DFT results

Compound; Symmetry; System; Functional; Remark; Result
CaTiS3; Pnma; -; r2SCAN + spin-orbit coupling; The undoped crystal's own electrons and holes change the coefficient by 10 μV/K or more up to 10¹⁸ per cm³ at 600 K and up to 10¹⁹ at 900 K, and the second set's often at heavier doping and lower temperature too. Those values, of which some even have their sign reversed, hang on the gap, and on giving electrons and holes the same relaxation time. r2SCAN usually makes a gap too narrow. HSE06 gives these bands a gap of 1.00 eV; "thermopower S (undoped, T = 300 K) 18 μV/K; thermopower S (undoped, T = 600 K) -52 μV/K; thermopower S (undoped, T = 900 K) -76 μV/K"
Y2ZnSe4 spinel; -; Se(i) center, in the growth environment that most promotes this defect; r2SCAN+rVV10 with HSE06 band edges; -; "defect formation energy ΔH_D,q (q = +2, E_F = E_V) 1.13 eV; defect formation energy ΔH_D,q (q = +1, E_F = E_V) 1.35 eV; defect formation energy ΔH_D,q (q = 0, E_F = E_V) 1.70 eV"
BaSr2S3; P-3m1; holes; HSE06 + spin-orbit coupling; -; "maximum PF/τ at 300 K 11 ×10¹⁰ W/(m K² s); maximum PF/τ at 900 K 55 ×10¹⁰ W/(m K² s)"
Zr0.257Hf0.743S2; P-3m1; random alloy; r2SCAN+rVV10; -; enthalpy of formation -1.80 eV atom⁻¹
Sr2CaMoO6; Fm-3m; electrons; r2SCAN + spin-orbit coupling; -; "maximum PF/τ at 300 K 20 ×10¹⁰ W/(m K² s); maximum PF/τ at 600 K 52 ×10¹⁰ W/(m K² s); maximum PF/τ at 900 K 72 ×10¹⁰ W/(m K² s)"
Ir2HfSi; Cmcm; -; r2SCAN; -; "ω_p 3.29 eV; root-mean-square Fermi velocity 3.33 ×10⁵ m/s; electrical resistivity times electron MFP 17.2 ×10⁻¹⁶ Ω m²; minimum plasma energy ħω_p 2.39 eV; max. plasma freq. 4.53 eV; ρ_0λ along the best axis 10.2 ×10⁻¹⁶ Ω m²"
Sr3B2S6; C2/m; -; r2SCAN; -; "average net Bader charge per Sr atom 1.58 e; average net Bader charge per B atom 1.74 e; average net Bader charge per S atom -1.37 e"
MnNiAs; F-43m; -; r2SCAN; -; "N_3d(E_F) of Mn in states/(eV·Mn atom) 0.19; N_3d(E_F) of Ni in states/(eV·Ni atom) 0.29; N_4s(E_F) of As in states/(eV·As atom) 0.033; N_4p(E_F) of As in states/(eV·As atom) 0.26"
Ti3Al5; Fmm2; -; PBEsol; -; calculated band gap 0.00 eV
L12 LaTl3; Pm-3m; -; r2SCAN; -; N(E_F) including spin-orbit coupling 0.67 per eV per atom
LiCu2Si(1 0 0); Fm-3m; terminated by a half layer of Cu over LiSi; r2SCAN; -; azimuthally averaged tensile surface stress 1.0 N/m
RhPtSb; F-43m; 121Sb Mössbauer spectrum; r2SCAN; -; "chemical isomer shift of antimony with respect to InSb 3.20 mm/s; Sb quadrupole coupling constant 0.00 mm/s"